Calculated properties

Q: What does PBEsol with spin–orbit coupling give for dyscrasite (Ag3Sb) (Pmm2)?
A: The superconducting Tc for a Coulomb pseudopotential of 0.10 is 1.6 K and the superconducting Tc for a Coulomb pseudopotential of 0.16 is 0.70 K.

Task: estimate the DFT-r2SCAN result for BaMg2Ge2 (I4/mmm).
Answer: superconducting Tc for a Coulomb pseudopotential of 0.10 0.00 K and superconducting Tc for a Coulomb pseudopotential of 0.16 0.00 K

Q: What does DFT-r2SCAN give for Au5MgCa (I-4m2)?
A: The superconducting Tc for a Coulomb pseudopotential of 0.10 is 0.29 K and the superconducting Tc for a Coulomb pseudopotential of 0.16 is 0.00 K.

Task: estimate the DFT-r2SCAN result for Pt2MgCa2 (Immm).
Answer: superconducting Tc for a Coulomb pseudopotential of 0.10 0.00 K and superconducting Tc for a Coulomb pseudopotential of 0.16 0.00 K